Calculated properties

We ran MACE-MPA-0+D3(BJ) (machine-learned potential) on Al4MgO8Zn (F-43m) and found that its conventional cell volume is 534.6 Å³, its number of atoms in the cell is 56 and its volume per atom is 9.546 Å³.